TaW₆ [I4/mmm] was studied in AM05, where its volume of the conventional unit cell equals 219.9 Å³ and its number of formula units Z equals 2.

Within PET-MAD-S 1.6 (machine-learned potential), antiperovskite Sc3InC [Pm-3m] is found to have a unit cell volume (5 atoms) of 93.56 Å³.

Be₃SiP₂S₂ [P4̄m2] was studied in r2SCANh, where its unit cell volume (Z = 1) equals 124.5 Å³.

Within SevenNet-0 (machine-learned potential), delafossite CuCoO2 [R-3m] is found to have a conventional cell volume (hexagonal axes) of 134.9 Å³, a number of atoms in the cell of 12 and a volume per atom of 11.24 Å³.